Simulation summary

When Hg2TlCsSe4 [I222] is calculated with r²SCAN+SOC, the valence-band spin splitting Δv is 66 meV, the conduction-band spin splitting is 0.00 meV and the spin-splitting coefficient α for conduction electrons is 0.17 eV Å.
We ran DFT (r2SCAN) on InY4C2S [P-6m2] (remark: metallic, and in good metals electrons carry most of the heat) and found that its B/G ratio is 1.63, its vl is 5.53 km s⁻¹, its shear wave velocity is 3.21 km s⁻¹, its mean sound speed is 3.57 km s⁻¹, its T_Debye is 383 K and its κL,min is 0.87 W/mK.
We ran DFT (r2SCAN) on ZrWIr6 [P-6m2] (on the lattice of TaWIr6) and found that its density of electronic states g(E) within roughly 0.2 eV on either side of the Fermi level is 0.388 states/eV per atom.
When potassium hexafluorostannate(IV) [P-3m1] is calculated with DFT (r2SCAN), the energy above the ground-state hull is 0.0 meV per atom, the E_coh is 4.13 eV/atom, the mass density is 3.76 g/cm3 and the E_form (SOC) is -2.986 eV/atom.
We ran r²SCAN+rVV10 on Sn3PuLi2Se6 [C2/m] and found that its energy above the ground-state hull is 59 meV per atom, its E_coh is 3.75 eV/atom, its mass density is 6.06 g/cm3 and its E_form (SOC) is -0.951 eV/atom.
We ran vdW-DF3-opt2 on PtS2Cl2 [C2/m] and found that its formation enthalpy is -0.57 eV/atom.
When Ba2In4Ga3Al [P-4m2] is calculated with DFT (r2SCAN), the first-neighbor distance r(In–Ga) is 2.72 angstrom, the first-neighbor distance r(In–Al) is 2.82 angstrom and the first-neighbor distance r(Ba–Ga) is 3.64 angstrom.
We ran DFT (r2SCAN) on RhNaF6 [R-3] (-0.8% biaxial strain in the (0001) plane) (remark: without LO-TO splitting) and found that its highest phonon wavenumber at q = 0 (without LO–TO splitting) is 649 cm^-1.
When Sn2CuIrHf2 [I-42d] (temperature: 300) is calculated with DFT (r2SCAN), the lattice thermal conductivity along the most conductive direction at room temperature (BTE, r2SCAN) is 9.08 W/mK, the average lattice thermal conductivity κL at room temperature without isotope scattering (Boltzmann transport equation, r2SCAN) is 9.16 W/mK, the four-phonon scattering fraction for heat-carrying modes at room temperature from the Boltzmann transport equation with r2SCAN is 2.8 %, the r2SCAN BTE mean free path Λ50 at 50% thermal conductivity accumulation at room temperature is 82.4 nm, the BTE-calculated LTC along the a axis at room temperature using r2SCAN is 9.08 W/mK and the lattice contribution to the thermal conductivity along b at room temperature (Boltzmann transport, r2SCAN meta-GGA) is 9.08 W/mK.
We ran DFT (r2SCAN) on AlCuPdZr [P-6m2] and found that its Drude plasma frequency is 3.53 eV, its rms band velocity at the Fermi level is 3.46 ×10⁵ m/s, its interconnect figure of merit ρλ is 15.5 ×10⁻¹⁶ Ω m², its lowest free-carrier plasma energy is 2.44 eV, its maximum plasma frequency is 3.96 eV and its resistivity–mean free path product along the best axis is 13.3 ×10⁻¹⁶ Ω m².
When AlY3 [Pm-3m] is calculated with PET-OMAD-S (machine-learned potential), the modulus of rigidity (Hill average) is 36.82 GPa, the E_Hill is 88.26 GPa, the C11 is 87.12 GPa, the C12 is 29.60 GPa, the C44 is 43.44 GPa and the ν (Hill average) is 0.198.
When NiZn2AsO6 [C2/c] is calculated with hybrid DFT (HSE06), the clamped-ion dielectric permittivity ε(∞) is 4.56, the refractive index is 2.13, the birefringence is 0.308, the reflectance R (hν < Eg) is 0.131 and the αe is 13.3 Å³ per formula unit.
When Sn5Ru3Sc2 [I-43m] is calculated with DFT (r2SCAN), the Drude plasma frequency is 2.58 eV, the rms band velocity at the Fermi level is 3.41 ×10⁵ m/s and the interconnect figure of merit ρλ is 26.8 ×10⁻¹⁶ Ω m².
We ran a dielectric-dependent hybrid+SOC on the β-Al0.75In0.25GaO3/β-(Al0.125Ga0.875)2O3 heterojunction, (010) orientation, at the in-plane lattice constant of β-(Al0.125Ga0.875)2O3 (remark: this method failed a lab check: barrier for holes) and found that its valence-band offset (first layer minus the second layer) is -0.0239 eV.
We ran r²SCAN+rVV10 on AgGe3Te4 [Pm] and found that its modulus of elasticity in shear is 17.8 GPa, its Young's modulus is 47.2 GPa, its Poisson's ratio is 0.33, its mass density is 6.75 g/cm3 and its bulk modulus −V(∂P/∂V) is 44.2 GPa.
We ran r²SCAN+rVV10 on Mg2P2Se6 [C2/m] (at 600 K) and found that its cubic anharmonicity of the forces at classical thermal amplitudes as a percentage of the harmonic term is 23, its four-phonon scattering as a percentage of all scattering of heat-carrying phonons is 15 and its Wigner coherence term as a percentage of total κL is 6.